Crystal & Space group & Functional & Result \\
\hline
AuCuRb$_{2}$F$_{6}$ & I4/mmm & r2SCAN & electron occupation of the 4p subshell per rubidium atom 6.0; mean energy of the filled rubidium 4p states measured from the valence band edge -9.65 eV; electron occupation of the 3d subshell per copper atom 9.1; mean energy of the filled copper 3d states measured from the valence band edge -2.25 eV; electron occupation of the 5d subshell per gold atom 9.2; mean energy of the filled gold 5d states measured from the valence band edge -2.97 eV \\
Pb2CrO4(TeO3) & P21/c & r2SCAN & electron occupation of the 6s subshell per lead atom 1.9; mean energy of the filled lead 6s states measured from the valence band edge -5.31 eV; electron occupation of the 6p subshell per lead atom 0.9; mean energy of the filled lead 6p states measured from the valence band edge -3.04 eV; electron occupation of the 3d subshell per chromium atom 3.9; mean energy of the filled chromium 3d states measured from the valence band edge -4.18 eV \\
TaAgS$_{3}$ & Cmcm & r2SCAN & electron occupation of the 4d subshell per silver atom 9.8; occupied Ag 4d band centre relative to E$_{F}$ -3.87 eV; electron occupation of the 5d subshell per tantalum atom 3.6; electron occupation of the 3p subshell per sulfur atom 4.5; occupied S 3p band centre relative to E$_{F}$ -3.90 eV \\
Al$_{3}$KCs$_{2}$F$_{12}$ & R$\bar{3}$m & r2SCAN & electron occupation of the 5p subshell per cesium atom 5.9; mean energy of the filled cesium 5p states measured from the valence band edge -4.21 eV; electron occupation of the 3p subshell per potassium atom 6.0; mean energy of the filled potassium 3p states measured from the valence band edge -8.85 eV; electron occupation of the 3p subshell per aluminum atom 0.5; mean energy of the filled aluminum 3p states measured from the valence band edge -3.51 eV \\
Ra$_{2}$LuB$_{2}$O$_{6}$Cl & P2$_{1}$/m & r2SCAN & electron occupation of the 2p subshell per oxygen atom 5.0; mean energy of the filled oxygen 2p states measured from the valence band edge -2.43 eV; electron occupation of the 3p subshell per chlorine atom 5.8; mean energy of the filled chlorine 3p states measured from the valence band edge -2.28 eV \\
Co2MnSe4 & Fd-3m & r2SCAN & electron occupation of the 3d subshell per cobalt atom 7.7; mean energy of the filled cobalt 3d states measured from the valence band edge -1.40 eV; electron occupation of the 3d subshell per manganese atom 5.4; mean energy of the filled manganese 3d states measured from the valence band edge -2.89 eV; electron occupation of the 4p subshell per selenium atom 4.6; mean energy of the filled selenium 4p states measured from the valence band edge -3.32 eV \\
dhcp cobalt & - & r2SCAN & electron occupation of the 3d subshell per cobalt atom 7.8; occupied Co 3d band centre relative to E$_{F}$ -2.82 eV \\
SnGaRh$_{2}$Sr & P4/nmm & r2SCAN & electron occupation of the 5s subshell per tin atom 1.4; occupied Sn 5s band centre relative to E$_{F}$ -7.98 eV; electron occupation of the 5p subshell per tin atom 2.9; occupied Sn 5p band centre relative to E$_{F}$ -3.05 eV \\
Zn$_{2}$FeHf$_{3}$ & Cmmm & r2SCAN & electron occupation of the 5d subshell per hafnium atom 3.4; occupied Hf 5d band centre relative to E$_{F}$ -2.13 eV; electron occupation of the 3d subshell per iron atom 6.9; occupied Fe 3d band centre relative to E$_{F}$ -1.86 eV; electron occupation of the 3d subshell per zinc atom 9.9; occupied Zn 3d band centre relative to E$_{F}$ -7.41 eV \\
B$_{2}$HfO$_{6}$Sr & R$\bar{3}$ & r2SCAN & electron occupation of the 5d subshell per hafnium atom 1.7; mean energy of the filled hafnium 5d states measured from the valence band edge -3.49 eV; electron occupation of the 2p subshell per boron atom 1.0; mean energy of the filled boron 2p states measured from the valence band edge -4.20 eV; electron occupation of the 2p subshell per oxygen atom 5.0; mean energy of the filled oxygen 2p states measured from the valence band edge -2.49 eV \\
RbAg(SO4)2 & P-1 & r2SCAN & electron occupation of the 2p subshell per oxygen atom 4.8; mean energy of the filled oxygen 2p states measured from the valence band edge -2.88 eV \\
Sr2RhCu & R3m & r2SCAN+rVV10 & electron occupation of the 4d subshell per rhodium atom 8.9; occupied Rh 4d band centre relative to E$_{F}$ -1.81 eV; electron occupation of the 3d subshell per copper atom 9.8; occupied Cu 3d band centre relative to E$_{F}$ -2.95 eV \\
InPtMg$_{2}$ & P6$_{3}$/mmc & r2SCAN & electron occupation of the 5d subshell per platinum atom 9.3; occupied Pt 5d band centre relative to E$_{F}$ -3.46 eV; electron occupation of the 5s subshell per indium atom 1.5; occupied In 5s band centre relative to E$_{F}$ -5.95 eV; electron occupation of the 5p subshell per indium atom 2.9; occupied In 5p band centre relative to E$_{F}$ -2.93 eV \\
weberite-type Nd$_{3}$NbO$_{7}$ & Cmcm, #63 & r2SCAN & electron occupation of the 5d subshell per neodymium atom 1.2; mean energy of the filled neodymium 5d states measured from the valence band edge -2.32 eV; electron occupation of the 4d subshell per niobium atom 2.5; mean energy of the filled niobium 4d states measured from the valence band edge -3.74 eV; electron occupation of the 2p subshell per oxygen atom 4.9; mean energy of the filled oxygen 2p states measured from the valence band edge -1.89 eV \\
FeN$_{2}$H$_{6}$PO$_{4}$ & P2$_{1}$/c & r2SCAN+U & electron occupation of the 2p subshell per nitrogen atom 4.4; mean energy of the filled nitrogen 2p states measured from the valence band edge -4.93 eV; electron occupation of the 1s subshell per hydrogen atom 0.4; mean energy of the filled hydrogen 1s states measured from the valence band edge -6.38 eV \\
Sc2Pt2Al3Ge & Cm & r2SCAN & electron occupation of the 4s subshell per germanium atom 1.3; occupied Ge 4s band centre relative to E$_{F}$ -9.44 eV; electron occupation of the 4p subshell per germanium atom 3.0; occupied Ge 4p band centre relative to E$_{F}$ -3.93 eV \\
PbRbPS$_{4}$ & P2$_{1}$2$_{1}$2$_{1}$ & r2SCAN+rVV10 & electron occupation of the 3p subshell per sulfur atom 4.7; mean energy of the filled sulfur 3p states measured from the valence band edge -2.02 eV \\
MoKSbO$_{5}$ & P2$_{1}$/c & r2SCAN & electron occupation of the 3p subshell per potassium atom 6.0; mean energy of the filled potassium 3p states measured from the valence band edge -11.25 eV; electron occupation of the 4d subshell per molybdenum atom 3.4; mean energy of the filled molybdenum 4d states measured from the valence band edge -4.04 eV; electron occupation of the 5s subshell per antimony atom 1.5; mean energy of the filled antimony 5s states measured from the valence band edge -5.47 eV \\
Ca3La2Au2 & C2/m & r2SCAN & electron occupation of the 5d subshell per lanthanum atom 2.5; occupied La 5d band centre relative to E$_{F}$ -1.15 eV; electron occupation of the 4f subshell per lanthanum atom 0.1; occupied La 4f band centre relative to E$_{F}$ -1.50 eV; electron occupation of the 5d subshell per gold atom 9.7; occupied Au 5d band centre relative to E$_{F}$ -4.93 eV \\
RhTiP & P$\bar{6}$2m & r2SCAN & electron occupation of the 3d subshell per titanium atom 2.9; occupied Ti 3d band centre relative to E$_{F}$ -2.36 eV; electron occupation of the 4d subshell per rhodium atom 8.2; occupied Rh 4d band centre relative to E$_{F}$ -3.48 eV; electron occupation of the 3p subshell per phosphorus atom 3.7; occupied P 3p band centre relative to E$_{F}$ -5.13 eV \\
Mn$_{2}$LaCaO$_{6}$ & P2$_{1}$/m & r2SCAN+U & electron occupation of the 5d subshell per lanthanum atom 1.2; occupied La 5d band centre relative to E$_{F}$ -4.04 eV; electron occupation of the 4f subshell per lanthanum atom 0.2; occupied La 4f band centre relative to E$_{F}$ -3.02 eV; electron occupation of the 3d subshell per manganese atom 4.8; occupied Mn 3d band centre relative to E$_{F}$ -4.57 eV \\
AlOsCoTi & F$\bar{4}$3m & r2SCAN & electron occupation of the 3p subshell per aluminum atom 2.4; mean energy of the filled aluminum 3p states measured from the valence band edge -3.84 eV \\
SnCuPt$_{2}$ & I4/mmm & r2SCAN & electron occupation of the 5p subshell per tin atom 2.8; occupied Sn 5p band centre relative to E$_{F}$ -5.08 eV \\
C$_{24}$H$_{26}$N$_{4}$S$_{2}$ & P$\bar{1}$ & r2SCAN+rVV10 & electron occupation of the 3p subshell per sulfur atom 3.8; mean energy of the filled sulfur 3p states measured from the valence band edge -3.77 eV \\